Calculated properties

crystal & space group & method & result \\
\hline
InAl$_{4}$BiSb$_{4}$ & #8 & PBEsol+D3(BJ) & volume of the conventional unit cell (Z = 2) 604.4 Å³ \\
potassium hexafluoroarsenate(V) & No. 156 & r2SCAN+rVV10 & conventional cell volume 122.2 Å³; number of formula units Z 1 \\